Simulation summary

Q: What does DFT-r2SCAN give for Cs2Ba2AsSb (space group P4mm)?
A: The cell volume V is 297.1 Å³ and the number of formula units Z is 1.

Task: estimate the DFT-PBE result for Sn2NiPt (space group Pnnm, orthorhombic).
Answer: unit cell volume 154.8 Å³ and number of atoms in the cell 8